{"compound": "P4/mmm TiAl(110) on Pm-3m K3OI(100)", "method": "r2SCAN+rVV10 with HSE06 band edges", "remark": "this method failed a lab check: a barrier's change between two metals on one substrate", "electron barrier height [eV]": -0.168, "hole barrier height [eV]": 2.52}
{"compound": "MgSiAs2 (110) [I-42d] with an Al (100) [Fm-3m] overlayer, lattice match 3", "method": "r2SCAN+rVV10 with HSE06 band edges", "remark": "this method failed a lab check: a barrier's change between two metals on one substrate", "electron barrier height [eV]": 0.541, "hole barrier height [eV]": 1.22}
{"compound": "film of Pt (111) on La2SiO5 (−101)", "method": "r2SCAN+rVV10 with HSE06 band edges", "electron barrier height [eV]": 3.82}
{"compound": "CuBSe2 (101) [I-42d] with a TaN (10-11) [P-62m] overlayer", "method": "r2SCAN+rVV10 with HSE06 band edges", "remark": "this method failed a lab check: a barrier's change between two metals on one substrate", "electron barrier height [eV]": 1.68, "hole barrier height [eV]": 0.66}